We ran r2SCAN+rVV10 with HSE06 band edges on Co substituting for Al (Co_Al) in ordered AlSb0.75As0.25 [P-43m, No. 215] and found that its transition level above valence band (0/-1) is 0.30 eV and its transition level below conduction band (0/-1) is 1.12 eV.

When Al2Cl8RbTl [R-3, No. 148] is calculated with r2SCAN shifted to the HSE06 gap + SOC, the onset of direct absorption at 1 per μm is 5.52 eV, the calculated onset above band gap is 0.03 eV, the onset of direct absorption at 10 per μm is 5.59 eV, the direct absorption at 589 nm is 0.00 per μm and the efficiency of an ideal solar cell 0.5 μm thick by direct absorption is 0.0 %.

We ran HSE on the (01-18) surface plane of ordered Mg0.5Zn0.5Se [R3m, No. 160] (MgZnSe2 termination above MgZnSe2, from the bulk band edges) and found that its surface ionization energy is 6.6 eV.

When Hf2PdRuSb2 [I-42d, No. 122] is calculated with HSE, the calculated least direct gap is 1.45 eV, the calculated band gap with spin-orbit coupling is 1.12 eV and the calculated least direct gap with spin-orbit coupling is 1.42 eV.

When As2CaCu6 [P4/mmm, No. 123] is calculated with r²SCAN, the shear modulus is 23.4 GPa, the Young's modulus is 64.3 GPa, the Poisson ratio is 0.37, the density is 6.94 g/cm³, the hydrostatic bulk modulus is 81.3 GPa and the universal anisotropy index is 2.8.

We ran r2SCAN+rVV10 on CaTe4Y2 [Cmcm, No. 63] and found that its electron density of states mass is 0.66 m_e, its effective density of conduction states at 300 K is 1.4e+19 per cm³, its distance to the next conduction band is 0.03 eV, its hole mass is 0.53 m_e, its hole density of states mass is 0.67 m_e and its effective density of valence states at 300 K is 1.4e+19 per cm³.

When the Y2O3(110) (bixbyite structure)–Fe(110) interface is calculated with r2SCAN+rVV10, the spacing is 2.05 Å.

We ran HSE on EuGeNi2Si [I4mm, No. 107] and found that its calculated band gap is 0.0 eV.